| Formula | Symmetry | Case | Method | λe-ph |
|---|---|---|---|---|
| Mo3CH2 | No. 71 | - | linear response in r2SCAN | 0.72 |
| IrNiSi | No. 216 | - | linear response in r2SCAN | 0.18 |
| AlB2-type B2Sc | - | spin-orbit: if heavy | linear response in r2SCAN | 0.32 |
| InTcTi2 | No. 123 | - | linear response in r2SCAN | 0.19 |
| DyGa4Ni | No. 63 | - | linear response in r2SCAN | 0.43 |
| NTiV | No. 129 | - | linear response in r2SCAN | 0.33 |
| C3OSc3Zr | No. 221 | spin-orbit: if heavy | linear response in r2SCAN | 0.46 |